First-principles data

TiZrAmEuO6 (F-43m, No. 216) by r2SCAN+U → states at the Fermi level per eV per atom of its element (O 2p) 0.006